- monoclinic Lu<sub>2</sub>O<sub>3</sub>: PW91 unit-cell volume 396.3 Å³, number of formula units Z 6
- Mg1 Pd1 Sn1 (Pnma): r2SCAN conventional cell volume 252.1 Å³, number of formula units Z 4
- Bi1 Cd1 F6 Li1 (P3): r2SCAN cell volume (9 atoms) 106.9 Å³
- O10 Sr1 V4 (Cm): r2SCAN+U cell volume (30 atoms) 384.6 Å³, volume per atom 12.82 Å³
- Ni4 Pb6 Tb1 (I-42m): PBE volume of the conventional unit cell (22 atoms) 483.6 Å³
- Ag1 Ba2 Cu3 (P-6m2): r2SCAN conventional cell volume 176.6 Å³, number of atoms in the cell 6
- Sc1 Ti2 W1 (Fm-3m): PBEsol unit-cell volume (16 atoms) 272.8 Å³
- As1 In2 P1 (Fdd2): PBEsol unit-cell volume (32 atoms) 856.2 Å³
- CuPt-ordered InGaP<sub>2</sub>: r2SCAN+rVV10 volume of the unit cell (hexagonal axes, 12 atoms) 273.0 Å³, volume per atom 22.75 Å³
- S1 Se1 Sn4 Te2 (P4/mmm): LDA unit cell volume 225.5 Å³, number of formula units Z 1
- Pd2 Ti1 (Immm): PBEsol unit cell volume 88.86 Å³, number of atoms in the cell 6
- Ca1 Li1 Si2 (Pnma): r2SCAN+rVV10 unit cell volume (Z = 4) 318.9 Å³
- Ge3 N2 (R3m): PBE unit cell volume (hexagonal axes, Z = 3) 211.6 Å³, volume per atom 14.11 Å³
- B1 In1 N2 (P-4m2): PBE unit cell volume (Z = 1) 40.78 Å³
- S5 Ta1 Y2 (P-3): r2SCAN+rVV10 unit cell volume 1492 Å³, number of atoms in the cell 64
- TiCo4Ge6 (I-42m): PET-OMat-S (machine-learned potential) unit cell volume 324.7 Å³, number of atoms in the cell 22